| Formula | Space group | Method | Result |
|---|---|---|---|
| CaC2-type C2Lu | #139 | DFT-HSE06 | unit cell volume (Z = 2) 77.10 Å³ |
| Gd-Co-Ru compound GdCoRu | #74 | DFT-r2SCAN | conventional cell volume (12 atoms) 203.5 Å³ |
| MgZn3S2Se2 | Pmm2 | HSE12s | volume of the unit cell 177.7 Å³; number of atoms in the cell 8 |
| BiIn2CrS6 | P21/m | r²SCAN+rVV10 | unit-cell volume (Z = 2) 467.6 Å³ |
| calcium lanthanum tin carbide (CaLa2SnC) | #123 | vdW-DF | unit-cell volume (Z = 1) 142.7 Å³ |
| Cr2C | R-3m | PET-OMat-S (machine-learned potential) | cell volume V (hexagonal axes, 9 atoms) 88.21 Å³ |
| CsP2PuS7 | #14 | r²SCAN+rVV10 | volume of the conventional unit cell 1143 Å³; number of atoms in the cell 44 |
| Ta2GeSi3 | C2 | DFT-PBEsol | conventional cell volume (12 atoms) 177.3 Å³; volume per atom 14.78 Å³ |
| Ru-Pt compound Ru9Pt | #187 | GFN1-xTB (tight binding) | cell volume (10 atoms) 145.6 Å³ |
| Hf-Mn-Rh compound Hf4Mn3Rh | #10 | DFT-r2SCAN | unit cell volume (8 atoms) 140.5 Å³; volume per atom 17.56 Å³ |
| TaMoN2 | P-6m2 | DFT-PBE | unit cell volume (Z = 1) 42.26 Å³; volume per atom 10.56 Å³ |
| Mo3W | Pm-3n | EAM (force field) | unit-cell volume (8 atoms) 131.4 Å³ |
| calcium platinum tungsten oxide (CaPtWO6) | #149 | PET-OMat-S (machine-learned potential) | conventional cell volume (9 atoms) 121.9 Å³ |
| potassium silver gold chloride (K3Ag2AuCl6) | #12 | DFT-PBEsol | volume of the unit cell 890.1 Å³; number of formula units Z 2; volume per atom 37.09 Å³ |
| Hf-Os-Pd compound Hf3Os2Pd2 | #139 | DFT-r2SCAN | unit-cell volume 237.0 Å³; number of formula units Z 2 |
| copper mercury arsenide (CuHg4As3) | #187 | PET-OMat-S (machine-learned potential) | unit cell volume 192.2 Å³; number of formula units Z 1; volume per atom 24.03 Å³ |
| yttrium scandium indium nitride (YScInN3) | #44 | DFT-PBEsol | unit-cell volume 152.6 Å³; number of atoms in the cell 12 |
| SeO2 | P42/mbc | PBEsol+D3(BJ) | cell volume 334.4 Å³; number of atoms in the cell 24; volume per atom 13.93 Å³ |
| P2S19 | R3 | r²SCAN+D4 | cell volume (hexagonal axes, 63 atoms) 1904 Å³ |
| Cu-Ga compound CuGa7 | #225 | DFT-HSE06 | unit cell volume (32 atoms) 550.4 Å³; volume per atom 17.20 Å³ |
| Pd-Cd-Ga compound Pd6CdGa | #187 | optB86b-vdW | unit cell volume (8 atoms) 122.8 Å³ |
| C16H12O2 | #4 | rVV10 | cell volume 567.9 Å³; number of atoms in the cell 60; volume per atom 9.465 Å³ |
| Cs2(N3)Br | P4/mbm | r²SCAN+rVV10 | unit-cell volume (12 atoms) 319.8 Å³ |
| Gd6N | P-31m | DFT-r2SCAN | unit-cell volume (7 atoms) 205.1 Å³ |
| cesium holmium zinc telluride (CsHoZnTe3) | #63 | vdW-DF-cx | unit cell volume 832.1 Å³; number of formula units Z 4; volume per atom 34.67 Å³ |
| SrMgAl | P4/nmm | PET-OMAD-S (machine-learned potential) | unit-cell volume (6 atoms) 171.1 Å³ |
| ordered Si0.5Ge0.5C | #115 | DFT-PBE | unit cell volume 45.56 Å³; number of atoms in the cell 4; volume per atom 11.39 Å³ |
| lanthanum silver tungsten oxide (LaAgW2O8) | #82 | MACE-MPA-0 (machine-learned potential) | cell volume V 351.1 Å³; number of atoms in the cell 24 |
| manganese titanium oxide (Mn2Ti2O7) | #12 | r²SCAN+U | volume of the unit cell (22 atoms) 272.4 Å³; volume per atom 12.38 Å³ |
| ISeTi | #11 | r²SCAN+rVV10 | conventional cell volume 162.3 Å³; number of atoms in the cell 6; volume per atom 27.05 Å³ |
| Ba2Ni2As2N | C2/m | DFT-r2SCAN | cell volume 294.7 Å³; number of atoms in the cell 14 |
| RbLa2TaO6 | P-31m | DFT-HSE06 | unit cell volume 223.7 Å³; number of formula units Z 1; volume per atom 22.37 Å³ |